We ran r2SCAN+rVV10 on ZrCo2Al in I4/mmm, tetragonal (remark: another spin order may be lower) and found that its total spin moment is 1.0 μB per formula unit. When K3Ag3Sb2 in R-3m, rhombohedral is calculated with HSE06, the magnetic moment per formula unit is 0.00 μB. When YPaRh2 in Fm-3m, cubic is calculated with r2SCAN, the net magnetisation is 0.42 μB per formula unit. When SrEuCu2Sn4 in Amm2 is calculated with r2SCAN, the magnetic moment is 0.00 μB per formula unit. When Sr2FeO3 in Immm, orthorhombic is calculated with r2SCAN+U, the net moment per formula unit is 0.00 μB. We ran PBEsol on NbCo8 in I4/mmm and found that its net moment is 10.25 μB/formula unit. We ran r2SCAN+U on LiGd2MoO6 in C2/m, monoclinic and found that its magnetic moment per formula unit is 0.00 μB. When FeRuPd6Ni4 in C2/m, monoclinic is calculated with HSE06 (remark: another spin order may be lower), the magnetic moment is 11.96 μB per formula unit. When B1 yttrium monotelluride is calculated with r2SCAN+rVV10, the total magnetic moment is 0.00 μB per formula unit. We ran r2SCAN on α-thorium disilicide and found that its net magnetisation is 0.00 μB per formula unit. We ran r2SCAN+rVV10 on InHf2N3 in R-3m, rhombohedral and found that its net magnetic moment is 0.00 μB per formula unit. When KSrSb in P-62m is calculated with r2SCAN, the total magnetization per formula unit is 0.00 μ_B.